r²SCAN gives Rb₂HPO₄·2H₂O (space group P2₁/c, #14) a modulus of elasticity in shear of 8.8 GPa, an elastic modulus of 23.9 GPa, a ν of 0.36, a density ρ of 2.91 g/cm3, a bulk modulus under hydrostatic loading of 27.7 GPa and a universal anisotropy index A^U of 2.7.
r²SCAN+U gives CuO₄Sm₂ (space group Cmce, #64) a modulus of elasticity in shear of 59 GPa and an elastic modulus of 154 GPa.
r²SCAN predicts that Er3Ir3Ga8 (space group Immm) has a modulus of elasticity in shear of 59.6 GPa, an elastic modulus of 152 GPa, a ν of 0.28, a density ρ of 11 g/cm3, a bulk modulus under hydrostatic loading of 113 GPa and a universal anisotropy index A^U of 0.20.
r²SCAN predicts that MgRh₄Si₃Y₂ (space group P4̄m2, #115) has a modulus of elasticity in shear of 41.3 GPa, an elastic modulus of 113 GPa, a ν of 0.37, a density ρ of 6.86 g/cm3, a bulk modulus under hydrostatic loading of 149 GPa and a universal anisotropy index A^U of 0.90.
r²SCAN+rVV10 gives Ag₂AlGaSe₄ (space group I4̄, #82) a modulus of elasticity in shear of 15 GPa and an elastic modulus of 42 GPa.
r²SCAN gives Al₄MgSr (space group P6/mmm, #191) a modulus of elasticity in shear of 25.6 GPa, an elastic modulus of 65.1 GPa, a ν of 0.27, a density ρ of 2.71 g/cm3, a bulk modulus under hydrostatic loading of 47.2 GPa and a universal anisotropy index A^U of 0.19.
r²SCAN gives Cu₃Ti₅ (space group P4/mmm, #123) a modulus of elasticity in shear of 51 GPa and an elastic modulus of 136 GPa.
r²SCAN+rVV10 gives AsLa₃S₆ (space group Cmc2₁, #36) a modulus of elasticity in shear of 18.9 GPa, an elastic modulus of 50.1 GPa, a ν of 0.32, a density ρ of 4.20 g/cm3, a bulk modulus under hydrostatic loading of 46.1 GPa and a universal anisotropy index A^U of 0.63.
r²SCAN predicts that CHf₄N (space group I4₁md, #109) has a modulus of elasticity in shear of 106 GPa and an elastic modulus of 268 GPa.
r²SCAN predicts that Lu₆Mn₂₃ (space group Fm3̄m, #225) has a modulus of elasticity in shear of 66.4 GPa, an elastic modulus of 152 GPa, a ν of 0.15, a density ρ of 7.80 g/cm3, a bulk modulus under hydrostatic loading of 71.8 GPa and a universal anisotropy index A^U of 0.01.
r²SCAN gives LaZrTaIr2 (space group I-4m2) a modulus of elasticity in shear of 47.1 GPa, an elastic modulus of 128 GPa, a ν of 0.36, a density ρ of 12.1 g/cm3, a bulk modulus under hydrostatic loading of 148 GPa and a universal anisotropy index A^U of 0.46.
r²SCAN+rVV10 predicts that AlAs₃Ba₃ (space group Cmce, #64) has a modulus of elasticity in shear of 19.9 GPa, an elastic modulus of 51.6 GPa, a ν of 0.29, a density ρ of 4.86 g/cm3, a bulk modulus under hydrostatic loading of 41.5 GPa and a universal anisotropy index A^U of 0.47. As measured, it has a density of 4.87 g/cm³ (orthorhombic, 200 K, from X-ray cell).
r²SCAN+U gives CrGaO₆Ru (space group P4₂nm, #102) a modulus of elasticity in shear of 106 GPa, an elastic modulus of 277 GPa, a ν of 0.31, a density ρ of 5.87 g/cm3, a bulk modulus under hydrostatic loading of 237 GPa and a universal anisotropy index A^U of 2.0.
r²SCAN gives TiCo7 (space group Fm-3m) a modulus of elasticity in shear of 101 GPa and an elastic modulus of 257 GPa.
r²SCAN+rVV10 predicts that C₁₃H₉N₃O₂ (space group P2₁, #4) has a modulus of elasticity in shear of 6.7 GPa, an elastic modulus of 17.1 GPa, a ν of 0.27, a density ρ of 1.56 g/cm3, a bulk modulus under hydrostatic loading of 12.3 GPa and a universal anisotropy index A^U of 0.53.
r²SCAN predicts that Ca2IrCuGa (space group Imm2) has a modulus of elasticity in shear of 33.9 GPa, an elastic modulus of 88.1 GPa, a ν of 0.30, a density ρ of 6.59 g/cm3, a bulk modulus under hydrostatic loading of 71.7 GPa and a universal anisotropy index A^U of 0.39.
r²SCAN+rVV10 gives Ga₇Hg₄InO₁₆ (space group C2/m, #12) a modulus of elasticity in shear of 48 GPa and an elastic modulus of 133 GPa.
r²SCAN gives Cu₂P₂Zr (space group P3̄m1, #164) a modulus of elasticity in shear of 67 GPa and an elastic modulus of 173 GPa.
r²SCAN gives Fe₂Ir₆Rh (space group P1̄, #2) a modulus of elasticity in shear of 150 GPa, an elastic modulus of 386 GPa, a ν of 0.29, a density ρ of 18.4 g/cm3, a bulk modulus under hydrostatic loading of 302 GPa and a universal anisotropy index A^U of 0.08.
r²SCAN predicts that Mg4Pt15Zn (space group P4/mmm) has a modulus of elasticity in shear of 84.1 GPa, an elastic modulus of 223 GPa, a ν of 0.32, a density ρ of 17 g/cm3, a bulk modulus under hydrostatic loading of 211 GPa and a universal anisotropy index A^U of 0.58.
r²SCAN+U gives MnO₄P (space group P1̄, #2) a modulus of elasticity in shear of 41.0 GPa, an elastic modulus of 100 GPa, a ν of 0.22, a density ρ of 3.37 g/cm3, a bulk modulus under hydrostatic loading of 45.6 GPa and a universal anisotropy index A^U of 4.4. In the lab, MnO4P (purpurite, Pnma) shows a density of 3.4 g/cm³.
r²SCAN predicts that N₂TiZn (space group Pna2₁, #33) has a modulus of elasticity in shear of 61 GPa and an elastic modulus of 163 GPa.
r²SCAN predicts that N₈Sc₃TaZr₃ (space group R3̄m, #166) has a modulus of elasticity in shear of 159 GPa, an elastic modulus of 382 GPa, a ν of 0.20, a density ρ of 6.35 g/cm3, a bulk modulus under hydrostatic loading of 215 GPa and a universal anisotropy index A^U of 0.02.
r²SCAN predicts that As₂Ni₂SrY (space group P3̄m1, #164) has a modulus of elasticity in shear of 48.4 GPa, an elastic modulus of 124 GPa, a ν of 0.28, a density ρ of 6.21 g/cm3, a bulk modulus under hydrostatic loading of 89.7 GPa and a universal anisotropy index A^U of 0.18.
r²SCAN predicts that MoTa₅W₆ (space group Immm, #71) has a modulus of elasticity in shear of 92.3 GPa, an elastic modulus of 248 GPa, a ν of 0.34, a density ρ of 17.5 g/cm3, a bulk modulus under hydrostatic loading of 264 GPa and a universal anisotropy index A^U of 0.13.
r²SCAN gives Pd₈Sn (space group I4/mmm, #139) a modulus of elasticity in shear of 42.9 GPa, an elastic modulus of 119 GPa, a ν of 0.39, a density ρ of 11.7 g/cm3, a bulk modulus under hydrostatic loading of 178 GPa and a universal anisotropy index A^U of 2.3.
r²SCAN+U gives Cr₂Fe₅Li₅O₁₂ (space group C2, #5) a modulus of elasticity in shear of 91 GPa and an elastic modulus of 227 GPa.
r²SCAN predicts that Ga₃Mn₅ (space group P6₃/mcm, #193) has a modulus of elasticity in shear of 63 GPa and an elastic modulus of 153 GPa.
r²SCAN predicts that LuAgSn (space group P63mc) has a modulus of elasticity in shear of 44.2 GPa, an elastic modulus of 112 GPa, a ν of 0.27, a density ρ of 9.76 g/cm3, a bulk modulus under hydrostatic loading of 79.7 GPa and a universal anisotropy index A^U of 0.23.
r²SCAN+rVV10 predicts that IrLi₄ (space group P4/mcc, #124) has a modulus of elasticity in shear of 16 GPa and an elastic modulus of 39 GPa.
r²SCAN predicts that YMgPd2 (space group Fm-3m) has a modulus of elasticity in shear of 25 GPa and an elastic modulus of 70 GPa.
r²SCAN gives ZnCo2Te4 (space group Fd-3m) a modulus of elasticity in shear of 36.1 GPa, an elastic modulus of 92.8 GPa, a ν of 0.28, a density ρ of 7.11 g/cm3, a bulk modulus under hydrostatic loading of 71.9 GPa and a universal anisotropy index A^U of 0.09.